Computed values

compound, symmetry, method, result
Al₅As₃Ga₂P₄, "R3m, no. 160", PET-MAD-S 1.6 (machine-learned potential), "unit cell volume (hexagonal axes, Z = 3) 901.5 Å³; volume per atom 21.46 Å³"
As₂In₅Sb₃, "R3̄m, no. 166", PBEsol, cell volume (hexagonal axes) 764.5 Å³; number of formula units Z 3
IrNaO₆Sr₃, "R3̄c, no. 167", PBEsol, "volume of the unit cell (hexagonal axes, Z = 6) 911.2 Å³; volume per atom 13.81 Å³"
Mg2Ga2SeS4, P-3m1, HSE06+D3, unit-cell volume 178.9 Å³; number of formula units Z 1
BrClLi₄O, "Cmcm, no. 63", PBEsol, conventional cell volume 387.3 Å³; number of formula units Z 4; volume per atom 13.83 Å³
Si₃Sn₂, "Imm2, no. 44", LDA, cell volume V (20 atoms) 500.2 Å³
PbV₃, "Cmcm, no. 63", PET-OMAD-S (machine-learned potential), unit-cell volume (16 atoms) 249.6 Å³
Ga₂Ni₆O₇, "Fm3̄m, no. 225", r2SCAN, cell volume V 584.4 Å³; number of formula units Z 4
Pb₃S₂Sn₃Te₄, "Pm, no. 6", PBEsol, cell volume 357.0 Å³; number of atoms in the cell 12
AlFe₂Sc₂, "Immm, no. 71", PET-OMat-S (machine-learned potential), unit-cell volume 162.4 Å³; number of atoms in the cell 10
GeHf₃O₈, "P4̄m2, no. 115", PBEsol, volume of the unit cell 127.6 Å³; number of atoms in the cell 12
tin dibromide (SnBr₂), "P4₂/mnm, no. 136", rev-vdW-DF2, unit cell volume 218.8 Å³; number of atoms in the cell 6
cadmium orthogermanate (Cd₂GeO₄), "I4̄2m, no. 121", HSE06, unit cell volume (Z = 2) 229.5 Å³
MoS2, P-6m2, r2SCAN+D3(BJ), volume of the unit cell (3 atoms) 58.46 Å³
Au₃Ga₈Tb₃, "Immm, no. 71", r2SCAN, cell volume V (28 atoms) 523.6 Å³; volume per atom 18.70 Å³
AuBaMg, "P6̄m2, no. 187", r2SCAN, unit cell volume (3 atoms) 94.50 Å³; volume per atom 31.50 Å³
NNi₂Ti₆, "C2/m, no. 12", r2SCAN, unit-cell volume (18 atoms) 252.0 Å³; volume per atom 14.00 Å³
As₄BGaIn₂, "Pmm2, no. 25", HSEsol, unit-cell volume 177.9 Å³; number of atoms in the cell 8; volume per atom 22.24 Å³
HfO₉Sr₃Ti₂, "P4/mmm, no. 123", MACE-MPA-0 (machine-learned potential), unit cell volume (15 atoms) 194.2 Å³
zinc-blende boron antimonide, -, PBEsol, unit cell volume (8 atoms) 142.6 Å³; volume per atom 17.83 Å³
CaIn₆Sn, "Immm, no. 71", r2SCAN, conventional cell volume 422.9 Å³; number of atoms in the cell 16
BK₃P₂, "Immm, no. 71", r2SCAN+rVV10, unit-cell volume (Z = 2) 346.7 Å³; volume per atom 28.89 Å³
B₄Ni, "R3̄m, no. 166", r2SCAN, unit-cell volume (hexagonal axes) 109.1 Å³; number of formula units Z 3
LiZn, "Cmmm, no. 65", PET-MAD-S 1.6 (machine-learned potential), volume of the unit cell 170.9 Å³; number of formula units Z 6